compound; symmetry; functional; interband ε2 (3 eV); interband ε2 (5 eV)
USbTe; P4/nmm; r²SCAN+rVV10; 10; 11
tetragonal V-Ni-In compound VNi₉In₂; P4/mmm, #123; r²SCAN; 12; 6.3